Computed values

Q: What does r2SCAN+rVV10 give for monoclinic Ni₃PdSi₄ in Pm?
A: The unit cell volume is 100.4 Å³ and the number of formula units Z is 1.

Task: estimate the r2SCAN+rVV10 result for cubic CsGeCl₃ in Pm-3m.
Answer: unit cell volume (Z = 1) 143.4 Å³

Task: estimate the MACE-MPA-0 (machine-learned potential) result for MgNi2Al in P4/mmm.
Answer: volume of the unit cell 52.04 Å³ and number of atoms in the cell 4

Q: What does revPBE give for MgGeO₃ ilmenite?
A: The unit-cell volume (hexagonal axes, Z = 6) is 316.0 Å³.

Task: estimate the DFT (r2SCAN) result for K2TlVSe4 in I-42m.
Answer: unit cell volume (Z = 2) 489.8 Å³

Q: What does DFT-PBEsol give for monoclinic SnHgAg₂Se₂S₂ in C2?
A: The unit cell volume is 408.2 Å³ and the number of formula units Z is 2.

Task: estimate the PET-OMAD-S (machine-learned potential) result for monoclinic Ga₂Sr₅ in C2/c.
Answer: unit-cell volume 1083 Å³ and number of atoms in the cell 28

Task: estimate the DFT-PBE result for orthorhombic VTa₂SiC in Cmcm.
Answer: volume of the conventional unit cell (Z = 4) 271.6 Å³

Q: What does DFT-PBEsol give for orthorhombic Ni₈CoFe₃ in Pmmm?
A: The unit cell volume is 127.1 Å³ and the number of formula units Z is 1.

Q: What does Stillinger-Weber (force field) give for monoclinic CdZnS₂ in Pm?
A: The conventional cell volume is 354.8 Å³ and the number of formula units Z is 4.

Q: What does DFT-PBEsol give for BaPtSn in P-6m2?
A: The cell volume (Z = 1) is 86.13 Å³ and the volume per atom is 28.71 Å³.

Task: estimate the DFT (r2SCAN) result for tetragonal Nb₂BaNaO₆ in P4/mmm.
Answer: unit cell volume 130.9 Å³ and number of formula units Z 1

Q: What does DFT (r2SCAN) give for trigonal AgHfMgB₃ in P-3m1?
A: The cell volume V is 288.7 Å³ and the number of atoms in the cell is 24.

Task: estimate the DFT (LDA) result for orthorhombic MgSn₃O₄ in Amm2.
Answer: volume of the conventional unit cell (16 atoms) 267.7 Å³

Q: What does DFT (r2SCAN) give for cubic Al₇Ag₁₆Y₆ in Fm-3m?
A: The unit cell volume is 2236 Å³, the number of atoms in the cell is 116 and the volume per atom is 19.28 Å³.

Task: estimate the PET-OMat-S (machine-learned potential) result for tetragonal GaAl₂CuMn₂ in I4/mmm.
Answer: volume of the conventional unit cell (Z = 4) 319.8 Å³

Q: What does DFT (LDA) give for trigonal Se in P3221?
A: The cell volume (3 atoms) is 69.12 Å³.

Q: What does GFN1-xTB (tight binding) give for trigonal Ge₇Si in P3m1?
A: The unit cell volume is 192.2 Å³ and the number of atoms in the cell is 8.

Task: estimate the r2SCAN+rVV10 result for orthorhombic Pt₂Ir in Immm.
Answer: volume of the conventional unit cell 88.58 Å³ and number of formula units Z 2

Q: What does DFT-PBEsol give for α-Ga₂O₃ in R-3c?
A: The unit-cell volume (hexagonal axes, Z = 6) is 291.2 Å³.

Q: What does r2SCAN+rVV10 give for anti-Ruddlesden–Popper Ba₄As₂O in I4/mmm?
A: The cell volume is 454.4 Å³, the number of formula units Z is 2 and the volume per atom is 32.46 Å³.

Q: What does hybrid DFT (HSE06) give for monoclinic Co₂W in C2/m?
A: The unit cell volume (Z = 4) is 140.6 Å³ and the volume per atom is 11.71 Å³.

Task: estimate the DFT-PBEsol result for trigonal Hg₃Cd₃S₄Se₂ in P3m1.
Answer: cell volume V (12 atoms) 313.9 Å³

Task: estimate the DFT (r2SCAN) result for tetragonal SrGeN₂ in I-42d.
Answer: volume of the conventional unit cell (16 atoms) 229.3 Å³ and volume per atom 14.33 Å³

Task: estimate the DFT (r2SCAN) result for Y2GaInN4 in R-3m.
Answer: cell volume V (hexagonal axes) 306.7 Å³ and number of atoms in the cell 24

Task: estimate the PET-OMAD-S (machine-learned potential) result for cubic W₂NbTa in F-43m.
Answer: cell volume V (16 atoms) 264.1 Å³

Q: What does DFT-PBE give for SiO2 in P6222?
A: The unit cell volume (Z = 3) is 125.8 Å³.

Task: estimate the optB86b-vdW result for trigonal MgSrO₂ in P3₁21.
Answer: volume of the unit cell (12 atoms) 184.7 Å³ and volume per atom 15.40 Å³

Task: estimate the BLYP result for monoclinic AlZnNi₃Sr in P2/m.
Answer: unit cell volume 99.71 Å³ and number of atoms in the cell 6

Task: estimate the hybrid DFT (HSE06) result for monoclinic Y₂O₄ in C2/m.
Answer: cell volume V 160.1 Å³ and number of formula units Z 2

Q: What does DFT (r2SCAN) give for tetragonal Al₂CuLiSe₄ in I-4?
A: The unit cell volume is 355.4 Å³ and the number of atoms in the cell is 16.

Q: What does DFT (r2SCAN) give for RbSrPd4Tl2 in P2/m?
A: The unit-cell volume (8 atoms) is 212.2 Å³.